With r2SCAN+U, we obtain for K2NaNiF6 [I4/mmm] a mean Bader charge on potassium atoms of 0.90 e, a mean Bader charge on sodium atoms of 0.90 e, a mean Bader charge on nickel atoms of 1.74 e and a mean Bader charge on fluorine atoms of -0.74 e.

Calculations on C6H15N3O7 [C2/c] with r2SCAN+rVV10 yield a mean Bader charge on carbon atoms of 0.66 e, a mean Bader charge on hydrogen atoms of 0.29 e, a mean Bader charge on oxygen atoms of -0.97 e and a mean Bader charge on nitrogen atoms of -0.48 e.